Calculated properties

According to r2SCAN+U, beta-U3O8 has a formation energy from the elements of -3.4 eV atom⁻¹. In experiments on U3O8 (Amm2), the formation enthalpy is -3536 kJ/mol (298 K, combustion calorimetry). At the r²SCAN level, ScZr3Nb in P-1 shows a formation energy from the elements of 0.1 eV atom⁻¹. According to HSE, SmTiO3Cl in C2/m has a formation energy from the elements of -3.2 eV atom⁻¹. At the r2SCAN+rVV10 level, SmPtGeBr7 in Ibam shows a formation energy from the elements of -1.1 eV atom⁻¹. According to r2SCAN+rVV10, PdI2Br in Pmmn has a formation energy from the elements of -0.2 eV atom⁻¹. According to r²SCAN, Y2Ag3Al5 in Ibam has a formation energy from the elements of -0.4 eV atom⁻¹. According to r²SCAN, CaLa4Fe in P21/m has a formation energy from the elements of 0.2 eV atom⁻¹. At the r2SCAN+rVV10 level, Na3CmCl6 in R3 shows a formation energy from the elements of -2.3 eV atom⁻¹. At the r2SCAN+rVV10 level, NaPbInCl6 in P-31c shows a formation energy from the elements of -1.6 eV atom⁻¹. At the r2SCAN+rVV10 level, Y6Sb3TeSe2 in C2/m shows a formation energy from the elements of -1.7 eV atom⁻¹. At the B3LYP level, MgZnS2 in Pna21 shows a formation energy from the elements of -1.4 eV atom⁻¹. At the r²SCAN level, Sr2BeZn3P4 in P-3m1 shows a formation energy from the elements of -0.8 eV atom⁻¹. At the r²SCAN level, Ca13Nb3Si8O36 in P1 shows a formation energy from the elements of -3.2 eV atom⁻¹. According to r²SCAN, Zn3Ga3Al in P63/m has a formation energy from the elements of 0.1 eV atom⁻¹. At the r2SCAN+rVV10 level, CsNaThI6 in P-31c shows a formation energy from the elements of -1.5 eV atom⁻¹. At the r2SCAN+rVV10 level, Ag3SnTe2 in C2/m shows a formation energy from the elements of 0.0 eV atom⁻¹.